With r2SCAN meta-GGA, we obtain for tetragonal LaC2 [I4/mmm] a rise of pressure for each kelvin at fixed volume and 300 K by r2SCAN of 2.65 MPa/K. Calculations on tetragonal ZnAl2S4 (zinc aluminum sulfide) [I-42m] with r2SCAN meta-GGA yield a rise of pressure for each kelvin at fixed volume and 300 K by r2SCAN of 1.04 MPa/K and a thermoelastic relaxation strength at 300 K by r2SCAN of 3.64 parts per thousand.